Simulation summary

CuSe2 (Pnnm)
functional: r2SCAN
volume of the unit cell (6 atoms): 117.4 Å³

InAl5As6 (P3m1)
functional: CHGNet 0.3.0 (machine-learned potential)
volume of the unit cell (12 atoms): 293.5 Å³
volume per atom: 24.46 Å³

HgSrNa (P4/nmm)
functional: r2SCAN+rVV10
volume of the unit cell: 206.5 Å³
number of atoms in the cell: 6
volume per atom: 34.41 Å³

LaRb3Cl6 (C2/m)
functional: HSE06
volume of the unit cell: 764.5 Å³
number of formula units Z: 2

Al3YTi2O9 (Cmmm)
functional: PBE
volume of the unit cell: 299.8 Å³
number of atoms in the cell: 30

InAg2Ca (Fm-3m)
functional: PET-OMAD-S (machine-learned potential)
volume of the unit cell: 331.0 Å³
number of formula units Z: 4

Fe3Sb2O4Br4 (Cmce)
functional: r2SCAN+U+rVV10
volume of the unit cell (52 atoms): 1128 Å³
volume per atom: 21.69 Å³

BeSr2As2 (Pmmn)
functional: r2SCAN+rVV10
volume of the unit cell (10 atoms): 252.1 Å³

SnI2F2 (C2/m)
functional: r2SCAN+rVV10
volume of the unit cell (Z = 4): 550.8 Å³
volume per atom: 27.54 Å³

Li2KSb (Fm-3m)
functional: PET-OMat-S (machine-learned potential)
volume of the unit cell: 375.6 Å³
number of formula units Z: 4

Ge (P43212)
functional: Tersoff (force field)
volume of the unit cell (12 atoms): 261.4 Å³

CoNbSi (F-43m)
functional: PBEsol
volume of the unit cell: 173.3 Å³
number of atoms in the cell: 12